With PET-OMat-S (machine-learned potential), we obtain for rhombohedral Sc3Ga2Al2N7 (space group R3m, rhombohedral) a unit-cell volume (hexagonal axes) of 426.0 Å³ and a number of formula units Z of 3.
With r²SCAN0, we obtain for tetragonal barium tungsten oxide a unit-cell volume (Z = 4) of 399.4 Å³.
Calculations on B27 iron monoboride with PBEsol yield a unit-cell volume (Z = 4) of 62.47 Å³.
Calculations on CuAg5In2 (space group P4/mmm) with r2SCAN yield a unit-cell volume (8 atoms) of 141.0 Å³ and a volume per atom of 17.62 Å³.
With HSE06+D3, we obtain for Ta4AlC3 (space group P63/mmc) a unit-cell volume (16 atoms) of 195.5 Å³.
Calculations on tetragonal WCo2Ni (space group I-4m2, tetragonal) with SevenNet-l3i5 (machine-learned potential) yield a unit-cell volume (8 atoms) of 95.35 Å³.
Calculations on tetragonal lead zirconate titanate 50/50 (space group P4mm, tetragonal) with r2SCAN yield a unit-cell volume of 137.9 Å³ and a number of atoms in the cell of 10.
With r²SCAN+U, we obtain for CaMn2HfO6 (space group R3) a unit-cell volume (hexagonal axes) of 348.0 Å³, a number of atoms in the cell of 30 and a volume per atom of 11.60 Å³.
Calculations on trigonal GeSi3 (space group P-3m1, trigonal) with GFN1-xTB (tight binding) yield a unit-cell volume of 180.5 Å³ and a number of formula units Z of 2.
Calculations on InGa3Tl4Se8 (space group P3m1) with r²SCAN+D3(BJ) yield a unit-cell volume of 450.2 Å³ and a number of atoms in the cell of 16.
With HSE06, we obtain for orthorhombic LaPtSi2 (space group Cmcm, orthorhombic) a unit-cell volume of 311.6 Å³ and a number of formula units Z of 4.
Calculations on tetragonal Sr3ZnN2O (space group P4/mmm, tetragonal) with PET-OMAD-S (machine-learned potential) yield a unit-cell volume of 125.9 Å³ and a number of atoms in the cell of 7.
Calculations on triclinic CuNi3O6 (space group P-1, triclinic) with r2SCAN yield a unit-cell volume of 204.2 Å³, a number of formula units Z of 2 and a volume per atom of 10.21 Å³.
With MACE-MPA-0 (machine-learned potential), we obtain for monoclinic HfZr4TiN6 (space group Pm, monoclinic) a unit-cell volume (Z = 1) of 140.7 Å³.
With r2SCAN, we obtain for monoclinic LiAuP2 (space group C2/m, monoclinic) a unit-cell volume (8 atoms) of 152.6 Å³.
With r2SCAN, we obtain for rhombohedral Na2AgBi (space group R3m, rhombohedral) a unit-cell volume (hexagonal axes) of 311.9 Å³ and a number of atoms in the cell of 12.
Calculations on monoclinic Ti2TaV3C4 (space group C2, monoclinic) with HSE06 yield a unit-cell volume (Z = 2) of 226.1 Å³.
With LDA, we obtain for rhombohedral Ga4NAsSb2 (space group R3m, rhombohedral) a unit-cell volume (hexagonal axes, Z = 3) of 528.4 Å³.
Calculations on tetragonal BaZn2AlSn (space group I4mm, tetragonal) with r²SCAN+D3(BJ)+SOC yield a unit-cell volume of 236.1 Å³, a number of atoms in the cell of 10 and a volume per atom of 23.61 Å³.
Calculations on cubic Mo6PtRh (space group Pm-3, cubic) with r2SCAN yield a unit-cell volume of 122.8 Å³ and a number of formula units Z of 1.
With PBEsol, we obtain for rhombohedral ZrSi2N4 (space group R3m, rhombohedral) a unit-cell volume (hexagonal axes, 42 atoms) of 435.4 Å³ and a volume per atom of 10.37 Å³.
With PBEsol, we obtain for trigonal MoTa2 (space group P-3m1, trigonal) a unit-cell volume of 50.41 Å³, a number of formula units Z of 1 and a volume per atom of 16.80 Å³.
Calculations on tetragonal AgCd15Ge15BiAs32 (space group P-4, tetragonal) with HSEsol yield a unit-cell volume of 1590 Å³ and a number of atoms in the cell of 64.
With PBEsol, we obtain for triclinic HfZrMo2O10 (space group P-1, triclinic) a unit-cell volume of 239.5 Å³ and a number of formula units Z of 1.
Calculations on Cs4Sc3GaP8S28 (space group C2) with HSEsol yield a unit-cell volume (Z = 2) of 2299 Å³.
Calculations on cubic Ni2CuSb (space group Fm-3m, cubic) with LDA yield a unit-cell volume of 200.4 Å³ and a number of atoms in the cell of 16.
With r²SCAN+rVV10, we obtain for rhombohedral Sr2TeSe (space group R-3m, rhombohedral) a unit-cell volume (hexagonal axes, 12 atoms) of 403.2 Å³ and a volume per atom of 33.60 Å³.
Calculations on tetragonal HfTiNi4Al2 (space group P4/mmm, tetragonal) with r2SCAN yield a unit-cell volume of 105.2 Å³ and a number of formula units Z of 1.
With r²SCAN+rVV10, we obtain for ThTe (space group Pm-3m) a unit-cell volume of 56.86 Å³ and a number of atoms in the cell of 2.
With r2SCAN, we obtain for cubic Ti6PtPb (space group Pm-3, cubic) a unit-cell volume (8 atoms) of 136.0 Å³.
Calculations on D019 Ti3Sn (space group P63/mmc, hexagonal) with PBE yield a unit-cell volume of 144.3 Å³ and a number of atoms in the cell of 8.
With r2SCAN, we obtain for rhombohedral InSiSe3 (space group R-3, rhombohedral) a unit-cell volume (hexagonal axes) of 786.3 Å³, a number of formula units Z of 6 and a volume per atom of 26.21 Å³.